First-principles data

## TiTaN2 (P-6m2)
PET-OMat-S (machine-learned potential) results
bulk modulus: 299 GPa